Calculated properties

- CaRhPtSi2 (No. 119): r²SCAN modulus of rigidity (G) 71.1 GPa, elastic modulus 181 GPa, Poisson's coefficient ν 0.28, mass density 7.79 g cm⁻³, bulk modulus under hydrostatic loading 134 GPa, universal anisotropy 0.09